Calculated properties

| Crystal | Symmetry | Functional | Result |
|---|---|---|---|
| Ba3Ge2B6O16 | P-1 | r²SCAN | elastic tensor component C45 -15.2 GPa; elastic tensor component C46 7.2 GPa; elastic tensor component C56 4.3 GPa |
| Sr₂Pd₄InSn | #164 | r²SCAN | elastic tensor component C11 132 GPa; elastic tensor component C12 59.2 GPa; elastic tensor component C13 23.7 GPa; elastic tensor component C33 60.2 GPa; elastic tensor component C44 16.5 GPa; elastic tensor component C14 0.6 GPa |